Computed values

* K₅AuO₂Te in P4/mmm: PBEsol volume 29 Å³ per atom